First-principles data

Formula, Symmetry, Case, Functional, Longest distance from Hf to its first shell of neighbours [Å], Strain normal to the (100) plane [%]
Hf3S4Te2, C2/m, "biaxial ε_∥ = -1%, (100) plane", rVV10, 2.884, 1.103